First-principles data

## YPd₂Al₃ (P6/mmm, No. 191)
DFT (LDA) results
unit cell volume: 100.4 Å³
number of formula units Z: 1

## ScInN₂ (Pmmn, No. 59)
DFT-PBEsol results
unit cell volume (8 atoms): 94.83 Å³

## YRhTl₅ (P4/mmm, No. 123)
DFT-r2SCAN results
unit cell volume: 173.4 Å³
number of atoms in the cell: 7

## wurtzite BeO (P63mc)
SevenNet-l3i5+D3(BJ) (machine-learned potential) results
unit cell volume: 27.28 Å³
number of formula units Z: 2

## Mo₃WS₄Se₄ (Pm, No. 6)
HSE06+D3 results
unit cell volume: 227.5 Å³
number of formula units Z: 1

## YScIr4 (F-43m)
DFT-r2SCAN results
unit cell volume: 413.8 Å³
number of atoms in the cell: 24

## PbTiO₄ (P2₁2₁2, No. 18)
r2SCAN+rVV10 results
unit cell volume (Z = 2): 141.6 Å³

## Sc₃As₂S (Immm, No. 71)
PET-MAD-S 1.6 (machine-learned potential) results
unit cell volume (Z = 2): 235.3 Å³
volume per atom: 19.61 Å³

## Mo₂CoB₂ (Immm, No. 71)
PET-OMAD-S (machine-learned potential) results
unit cell volume: 100.1 Å³
number of atoms in the cell: 10

## Mn₃HgS₂Se₂ (R3m, No. 160)
DFT-PBEsol results
unit cell volume (hexagonal axes): 573.6 Å³
number of atoms in the cell: 24

## AuLi₅Cl₆ (R3, No. 146)
PET-OMat-S (machine-learned potential) results
unit cell volume (hexagonal axes): 787.7 Å³
number of atoms in the cell: 36

## Hf₂TeSe (P6̄m2, No. 187)
BEEF-vdW results
unit cell volume: 85.68 Å³
number of atoms in the cell: 4
volume per atom: 21.42 Å³

## Er₂ScNi₂ (R3̄, No. 148)
DFT-r2SCAN results
unit cell volume (hexagonal axes, 45 atoms): 907.7 Å³

## CsCoO2 (C2)
r2SCAN+U results
unit cell volume: 605.8 Å³
number of atoms in the cell: 32

## W (Im3̄m, No. 229)
LAK results
unit cell volume: 32.99 Å³
number of atoms in the cell: 2
volume per atom: 16.50 Å³

## Pb₇Al₁₆CrSe₁₆S₁₆ (P2, No. 3)
HSEsol results
unit cell volume (56 atoms): 1338 Å³

## MnNi₆Zn (P6̄m2, No. 187)
DFT-r2SCAN results
unit cell volume: 89.12 Å³
number of atoms in the cell: 8

## B2 YAu (Pm3̄m, No. 221)
PET-OMat-S (machine-learned potential) results
unit cell volume: 46.80 Å³
number of formula units Z: 1
volume per atom: 23.40 Å³

## NaLi(N₃)₂ (P4̄, No. 81)
DFT-r2SCAN results
unit cell volume: 107.4 Å³
number of atoms in the cell: 8

## Zr₅S₂ (C2/c, No. 15)
r2SCAN+rVV10 results
unit cell volume: 545.2 Å³
number of atoms in the cell: 28

## Cu₄Cd₂SiGeS₈ (Pm, No. 6)
DFT-r2SCAN results
unit cell volume: 311.2 Å³
number of atoms in the cell: 16

## MoRh2 (I4/mmm)
DFT-r2SCAN results
unit cell volume (Z = 2): 85.89 Å³
volume per atom: 14.31 Å³

## In₂Sn₁₇ (P1, No. 1)
r2SCAN+rVV10 results
unit cell volume: 686.5 Å³
number of formula units Z: 1

## Cs₂PtTe₃ (P2₁/m, No. 11)
r2SCAN+rVV10 results
unit cell volume: 481.0 Å³
number of formula units Z: 2
volume per atom: 40.08 Å³

## Ba2LaNbO6 (C2/m)
r2SCAN+D3(BJ) results
unit cell volume: 320.8 Å³
number of formula units Z: 2
volume per atom: 16.04 Å³

## KSrCl3 (R3c)
r2SCAN+rVV10 results
unit cell volume (hexagonal axes, Z = 6): 974.1 Å³

## Hf₂GeN₄ (I4̄2d, No. 122)
DFT-HSE06 results
unit cell volume: 355.6 Å³
number of atoms in the cell: 28
volume per atom: 12.70 Å³

## LaTa₂Ru₃ (P4/mmm, No. 123)
DFT-PBEsol results
unit cell volume (6 atoms): 104.8 Å³

## Sr2BiSbO4BrCl (Pm)
DFT-HSE06 results
unit cell volume: 223.9 Å³
number of formula units Z: 1

## ScZnIn (P6̄2m, No. 189)
DFT-PBEsol results
unit cell volume: 172.5 Å³
number of formula units Z: 3
volume per atom: 19.17 Å³

## C₇H₁₁NO₅ (P1̄, No. 2)
r2SCAN+rVV10 results
unit cell volume: 407.0 Å³
number of atoms in the cell: 48

## Li₂H₆PtO₆ (P3̄, No. 147)
MACE-MPA-0+D3(BJ) (machine-learned potential) results
unit cell volume (15 atoms): 111.6 Å³